Computed values

Task: estimate the r2SCAN+SOC result for ScAlCO [P63mc].
Answer: intrinsic Seebeck coefficient at 900 K with DOS scattering -22 μV/K

Task: estimate the r2SCAN+rVV10 result for TlHg2TcF6 (thallium mercury technetium fluoride) [P21/m].
Answer: occupation n_6s per Tl atom 1.9, mean energy of the filled thallium 6s states measured from the valence band edge -3.48 eV, occupation n_6p per Tl atom 0.6, mean energy of the filled thallium 6p states measured from the valence band edge -4.17 eV, occupation n_5d per Hg atom 10 and mean energy of the filled mercury 5d states measured from the valence band edge -6.12 eV

Task: estimate the r²SCAN result for recoil-free γ-ray resonance absorption by gadolinium-155 in hexagonal Gd2O2S [P-3m1].
Answer: gadolinium isomer shift δIS (rel. to source in SmPd3 matrix) 0.51 mm/s, Gd Mössbauer quadrupole coupling constant e²qQ 0.63 mm/s, electric field gradient (EFG) Vzz at gadolinium nuclei 1.44 ×10²¹ V/m² and electric field gradient asymmetry η at the gadolinium nucleus 0.01

Q: What does r²SCAN give for GaSiCN(11-20) [P3m1]?
A: The E_surf is 2.34 J m-2.

Q: What does HSE06+SOC give for p-type transport in Ba2ZnAs2 (barium zinc arsenide) [Ibam]?
A: The 300 K Seebeck coefficient when doped to 1e+18 carriers per cubic centimeter is 602 μV/K, the 300 K Seebeck coefficient when doped to 1e+19 carriers per cubic centimeter is 405 μV/K, the 300 K Seebeck coefficient when doped to 1e+20 carriers per cubic centimeter is 222 μV/K and the 300 K Seebeck coefficient when doped to 1e+21 carriers per cubic centimeter is 64 μV/K.

Task: estimate the r²SCAN result for amorphous Ge25Sb21Se54 (remark: a learned potential made the glass).
Answer: static dielectric constant 21.350

Task: estimate the LDA result for CaTiIr [P4/nmm].
Answer: D(E) averaged from about 0.2 eV below to about 0.2 eV above EF 1.195 states/eV per atom

Task: estimate the r2SCAN+rVV10 result for cubic GeTe(100) with a B2 TiTc(100) overlayer.
Answer: shortest nearest-neighbour distance across the interface 2.49 angstrom and interfacial dipole energy 0.577 eV

Q: What does the RPA on formation and cohesion (on r2SCAN's orbitals) give for BaSnS2 [P21/c]?
A: The E_coh (RPA) is 4.16 eV atom⁻¹.

Task: estimate the r²SCAN result for brannerite-type CdV2O6 [C2/m].
Answer: ion-clamped dielectric constant 5.37, vibrational part of the static dielectric constant 13.9, refr. index 2.32, refractive index anisotropy (Δn) 0.329, below-gap reflectance 0.158 and αel 15.2 Å³ per formula unit

Q: What does AFQMC on cohesion (with the RPA's size correction) give for CsAgMoS4 (cesium silver molybdenum sulfide) [I-4]?
A: The E_coh (AFQMC) is 3.90 eV atom⁻¹ and the relative correlation contribution to the cohesive energy is 62 %.

Task: estimate the r²SCAN result for LiPuOTe [P4/nmm].
Answer: occupation n_6d per Pu atom 1.5, mean energy of the filled plutonium 6d states measured from the valence band edge -4.86 eV, occupation n_5f per Pu atom 5.3, mean energy of the filled plutonium 5f states measured from the valence band edge -1.09 eV, occupation n_2p per O atom 4.7 and mean energy of the filled oxygen 2p states measured from the valence band edge -4.87 eV

Q: What does SevenNet-0 (machine-learned potential) give for Cu2ZnHfS4 (copper zinc hafnium sulfide) [I-42m]?
A: The softest optical mode frequency at q = 0 (negative if unstable) is 56.25 1/cm.

Q: What does HSE06 give for FeNb3(PO4)6 [R3]?
A: The maximum absolute local magnetic moment on Fe (atomic-sphere integration) is 4.14 μB.

Q: What does HISS+SOC give for chalcopyrite CuBSe2 (-3% (100) biaxial strain)?
A: The softest optical mode frequency at q = 0 (negative if unstable) is 72.99 1/cm.

Task: estimate the r2SCAN+SOC result for C10H16N8O3 [I41].
Answer: energy separation of the spin-split valence bands 0.00 meV and spin-orbit-induced spin splitting in the conduction band 0.00 meV

Q: What does r²SCAN give for LiLaS2 [P21/c]?
A: The F_vib including zero-point energy at 50 K is 39 meV per atom, the F_vib including zero-point energy at 100 K is 36 meV per atom, the F_vib including zero-point energy at 200 K is 21 meV per atom, the F_vib including zero-point energy at 298 K is -5 meV per atom, the F_vib including zero-point energy at 600 K is -124 meV per atom and the F_vib including zero-point energy at 1000 K is -341 meV per atom.

Task: estimate the HSE06 result for the (100) surface of Ba2ZrTiO6 [Fm-3m] (ending in ZrTiO4 over Ba2O2, from the bulk band edges).
Answer: CBM depth below vacuum 3.11 eV

Q: What does r²SCAN give for the Mn-Pd compound MnPd7 [Fm-3m]?
A: The ΔHf is -0.20 eV atom⁻¹.

Task: estimate the r²SCAN result for Y2ScN3 (yttrium scandium nitride) [P-3m1].
Answer: distance between the nearest scandium and nitrogen atoms 2.33 angstrom and distance between the nearest yttrium and nitrogen atoms 2.41 angstrom

Task: estimate the r²SCAN result for BaZn2GaGe (barium zinc gallium germanide) [I4mm].
Answer: electric field gradient (EFG) Vzz at barium nuclei 4.63 ×10²¹ V/m², electric field gradient asymmetry η at the barium nucleus 0.00, magnitude of the Ba quadrupole coupling constant 26.4 MHz, highest Ba NQR frequency 13.2 MHz, electric field gradient (EFG) Vzz at zinc nuclei -2.99 ×10²¹ V/m² and electric field gradient asymmetry η at the zinc nucleus 0.03

Q: What does r²SCAN give for Zr3Si2 (zirconium silicide) [P4/mbm]?
A: The electric field gradient (EFG) Vzz at silicon nuclei is 1.93 ×10²¹ V/m² and the electric field gradient asymmetry η at the silicon nucleus is 0.56.

Task: estimate the DD-PBE0 result for P substituting for Se (site 1 of 2) in BaGa2Se4 [Cccm] (1 in 16) (remark: doubtful).
Answer: theoretical widest gap in the density of states around EF 1.241 eV

Task: estimate the r2SCAN+rVV10 result for Cu(111) in contact with ZnTiO3(10−14) (remark: this method failed a lab check: a work of adhesion's change between two substrates).
Answer: separation work 1.08 J m-2, work of adhesion (capped at twice the metal surface energy) 1.08 J m-2 and contact angle (CA) 115 deg

Q: What does r²SCAN give for YRh2B2C [I4/mmm]?
A: The phonon cut-off frequency ν_max is 1278 1/cm, the average phonon frequency is 356 1/cm, the first-moment Debye temperature is 683 K, the width of the widest forbidden frequency range between phonon bands is 396 1/cm, the zero-point energy correction is 66.2 meV per atom and the constant-volume specific heat (Cv, 298 K) is 0.354 J/g·K.

Task: estimate the PET-OMat-S (machine-learned potential) result for Sc6ZnSe5 (scandium zinc selenide) [C2/m].
Answer: ΔHf -1.38 eV atom⁻¹

Q: What does HISS give for the (11-20) surface of ZnSe [R3m] (10.0 Å film)?
A: The theoretical band gap is 3.31 eV.
Experiment gives bulk ZnSe (F-43m) a band gap of 2.58 eV (298 K).

Task: estimate the PET-MAD-S 1.6 (machine-learned potential) result for BaSrV2O7 (barium strontium vanadium oxide) [C2] (remark: doubtful: the cell and its end members may not have kept one structure).
Answer: mixing energy relative to Sr2V2O7 and Ba2V2O7 in the C2/m structure -0.432 meV per atom

Q: What does r²SCAN give for Zr2RhGe2 (zirconium rhodium germanide) [C2/m]?
A: The DOS at EF is 0.42 per eV per atom.

Task: estimate the PBEsol result for Cs2MgPbP2 [P-4m2].
Answer: V/N 31.5 Å3/atom

Task: estimate the r2SCAN+rVV10 result for Cu3GeTe4 [Pmn21].
Answer: DOS at EF 0.34 per eV per atom

Q: What does r2SCAN+rVV10 give for Ag2AtF·H2O [P21]?
A: The occupation n_6p per At atom is 5.3, the mean energy of the filled astatine 6p states measured from the valence band edge is -2.42 eV, the occupation n_2p per F atom is 5.7 and the mean energy of the filled fluorine 2p states measured from the valence band edge is -3.89 eV.